First-principles data

At the DFT (r2SCAN) level, BaCuBiAs in I4/mmm (wavelength: 555, thickness: 10) shows a CIE a* of 17, a CIE 1976 colour parameter b* of 5, a chroma C* of 17, an α_sol (flat surface) of 44 % and a width of the photon-energy range with indefinite permittivity of 1.26 eV. At the DFT (PBEsol) level, CsRbAu in Cmcm (wavelength: 555, thickness: 200) shows a CIE a* of -1, a CIE 1976 colour parameter b* of -1, a chroma C* of 1, an α_sol (flat surface) of 66 %, a luminous transmittance in daylight (200 nm film) of 0.0 % and a width of the photon-energy range with indefinite permittivity of 0.00 eV.